Simulation summary

Within r2SCAN, Cs2SF6 (P-3m1) is found to have a convex hull distance ΔE_hull of 65 meV atom⁻¹, an atomization energy per atom of 3.30 eV/atom and a density ρ of 4.12 g cm⁻³. Within r2SCAN+U, the potassium strontium plutonium chloride KSrPuCl6 (P-31c) is found to have a convex hull distance ΔE_hull of 43 meV atom⁻¹ and a density ρ of 3.16 g cm⁻³. Within r2SCAN+rVV10, Cs4TeS (P4/mmm) is found to have a convex hull distance ΔE_hull of 34 meV atom⁻¹, an atomization energy per atom of 2.68 eV/atom, a density ρ of 3.79 g cm⁻³ and a formation energy per atom including spin-orbit coupling of -1.233 eV/atom. Within r2SCAN, LiBiZnO4 (Imma) is found to have a convex hull distance ΔE_hull of 33 meV atom⁻¹, an atomization energy per atom of 3.78 eV/atom, a density ρ of 6.66 g cm⁻³ and a formation energy per atom including spin-orbit coupling of -1.329 eV/atom.